First-principles data

We ran DFT-r2SCAN on Ti4Ni2P3 [Amm2, no. 38] and found that its ΔE_hull is 15 meV per atom, its cohesive energy (E_coh) is 5.37 eV atom⁻¹, its density of states at the Fermi level is 0.55 per eV per atom, its band value of the electronic specific heat coefficient is 11.61 mJ/(mol K²) and its ρ is 5.67 g/cm3.

When V2Ir3Ga [P4/mmm, no. 123] is calculated with DFT-r2SCAN, the ΔE_hull is 23 meV per atom, the cohesive energy (E_coh) is 6.14 eV atom⁻¹, the density of states at the Fermi level is 0.58 per eV per atom, the band value of the electronic specific heat coefficient is 8.22 mJ/(mol K²), the ρ is 15.01 g/cm3 and the formation energy per atom including spin-orbit coupling is -0.539 eV atom⁻¹.

When Y4MgCo [F-43m, no. 216] is calculated with DFT-r2SCAN, the ΔE_hull is 19 meV per atom, the cohesive energy (E_coh) is 3.88 eV atom⁻¹, the density of states at the Fermi level is 0.85 per eV per atom, the band value of the electronic specific heat coefficient is 12.06 mJ/(mol K²) and the ρ is 4.58 g/cm3.

When Zr5AlSn2 [I4/mcm, no. 140] is calculated with DFT-r2SCAN, the ΔE_hull is 0.0 meV per atom, the cohesive energy (E_coh) is 5.41 eV atom⁻¹, the density of states at the Fermi level is 0.83 per eV per atom, the band value of the electronic specific heat coefficient is 15.52 mJ/(mol K²), the ρ is 6.85 g/cm3 and the formation energy per atom including spin-orbit coupling is -0.594 eV atom⁻¹.

We ran DFT-r2SCAN on YAu4GaAl2 [R-3m, no. 166] and found that its ΔE_hull is 105 meV per atom, its cohesive energy (E_coh) is 3.98 eV atom⁻¹, its density of states at the Fermi level is 0.29 per eV per atom, its band value of the electronic specific heat coefficient is 5.44 mJ/(mol K²), its ρ is 11.03 g/cm3 and its formation energy per atom including spin-orbit coupling is -0.527 eV atom⁻¹.

We ran DFT-r2SCAN on Ba3Ga5 [P63/mmc, no. 194] and found that its ΔE_hull is 40 meV per atom, its cohesive energy (E_coh) is 3.05 eV atom⁻¹, its density of states at the Fermi level is 0.37 per eV per atom, its band value of the electronic specific heat coefficient is 7.04 mJ/(mol K²) and its ρ is 5.70 g/cm3.

When NpPt [Cmcm, no. 63] is calculated with DFT-r2SCAN, the ΔE_hull is 0.0 meV per atom, the cohesive energy (E_coh) is 6.09 eV atom⁻¹, the density of states at the Fermi level is 0.71 per eV per atom, the band value of the electronic specific heat coefficient is 3.36 mJ/(mol K²), the ρ is 15.41 g/cm3 and the formation energy per atom including spin-orbit coupling is -0.995 eV atom⁻¹.

When EuPdIn [P-62m] is calculated with DFT-r2SCAN, the ΔE_hull is 11 meV per atom, the cohesive energy (E_coh) is 3.66 eV atom⁻¹, the density of states at the Fermi level is 0.75 per eV per atom, the band value of the electronic specific heat coefficient is 5.31 mJ/(mol K²) and the ρ is 8.77 g/cm3.

We ran DFT-r2SCAN on Sc6S5 [C2/m, no. 12] and found that its ΔE_hull is 4 meV per atom, its cohesive energy (E_coh) is 5.47 eV atom⁻¹, its density of states at the Fermi level is 0.44 per eV per atom, its band value of the electronic specific heat coefficient is 11.3 mJ/(mol K²) and its ρ is 3.48 g/cm3.

When CaSn2 [Cmmm, no. 65] is calculated with DFT-r2SCAN, the ΔE_hull is 100 meV per atom, the cohesive energy (E_coh) is 3.32 eV atom⁻¹, the density of states at the Fermi level is 0.37 per eV per atom, the band value of the electronic specific heat coefficient is 2.61 mJ/(mol K²), the ρ is 5.68 g/cm3 and the formation energy per atom including spin-orbit coupling is -0.448 eV atom⁻¹.

When ZrMn2Al5 [I4/mmm, no. 139] is calculated with DFT-r2SCAN, the ΔE_hull is 0.0 meV per atom, the cohesive energy (E_coh) is 4.19 eV atom⁻¹, the density of states at the Fermi level is 0.32 per eV per atom, the band value of the electronic specific heat coefficient is 6.00 mJ/(mol K²) and the ρ is 4.55 g/cm3.

We ran DFT-r2SCAN on PtAg3 [R-3m] and found that its ΔE_hull is 6 meV per atom, its cohesive energy (E_coh) is 3.61 eV atom⁻¹, its density of states at the Fermi level is 0.33 per eV per atom, its band value of the electronic specific heat coefficient is 3.12 mJ/(mol K²), its ρ is 13.03 g/cm3 and its formation energy per atom including spin-orbit coupling is -0.030 eV atom⁻¹.

We ran DFT-r2SCAN on NaCd(CO3)2 [C2/c, no. 15] and found that its ΔE_hull is 82 meV per atom, its cohesive energy (E_coh) is 4.89 eV atom⁻¹, its density of states at the Fermi level is 0.31 per eV per atom, its band value of the electronic specific heat coefficient is 7.3 mJ/(mol K²) and its ρ is 3.47 g/cm3.

We ran DFT-r2SCAN on Ta2Co3Si [P63/mmc, no. 194] and found that its ΔE_hull is 14 meV per atom, its cohesive energy (E_coh) is 6.19 eV atom⁻¹, its density of states at the Fermi level is 0.91 per eV per atom, its band value of the electronic specific heat coefficient is 12.96 mJ/(mol K²), its ρ is 12.55 g/cm3 and its formation energy per atom including spin-orbit coupling is -0.402 eV atom⁻¹.

We ran DFT-r2SCAN on Ca6Ga2NF [Fm-3m, no. 225] and found that its ΔE_hull is 10 meV per atom, its cohesive energy (E_coh) is 3.52 eV atom⁻¹, its density of states at the Fermi level is 0.66 per eV per atom, its band value of the electronic specific heat coefficient is 15.6 mJ/(mol K²) and its ρ is 3.01 g/cm3.

We ran DFT-r2SCAN on La2IrAl8 [P4/mmm, no. 123] and found that its ΔE_hull is 115 meV per atom, its cohesive energy (E_coh) is 4.48 eV atom⁻¹, its density of states at the Fermi level is 0.30 per eV per atom, its band value of the electronic specific heat coefficient is 7.7 mJ/(mol K²), its ρ is 5.11 g/cm3 and its formation energy per atom including spin-orbit coupling is -0.500 eV atom⁻¹.